Simulation summary

Task: estimate the r²SCAN result for SmAsSe [P4/nmm] (remark: In frozen waves, with the same functional and other k-points, the mode nearest to the one at 254i cm⁻¹ lies at 225i, so that frequency is doubtful).
Answer: percent expansion of the a axis for 1% volume expansion 0.29 and axial strain εc (%) at a volume strain of 1% 0.41